Simulation summary

1. V₇Ru (I4/mmm), uniaxial strain ε = -4.5% along [001]: HSE06 hybrid DFT volume 12.8 Å³ per atom